DFT results

r2SCAN+rVV10 gives InBiNa2Cl6 (R3) a nearest neighbours (Bi–Cl) of 2.69 Å, a nearest neighbours (Na–Cl) of 2.74 Å and a nearest neighbours (In–Cl) of 3.09 Å.
r2SCAN+rVV10 predicts that NbCs2I5Br (I4mm) has a nearest neighbours (Nb–Br) of 2.53 Å, a nearest neighbours (Nb–I) of 2.77 Å and a nearest neighbours (Cs–I) of 3.98 Å.
r2SCAN predicts that Zn4Ni3 (R-3m) has a nearest neighbours (Ni–Zn) of 2.37 Å.
r2SCAN predicts that FeTi4N2 (Cmcm) has a nearest neighbours (Ti–N) of 2.07 Å and a nearest neighbours (Ti–Fe) of 2.37 Å.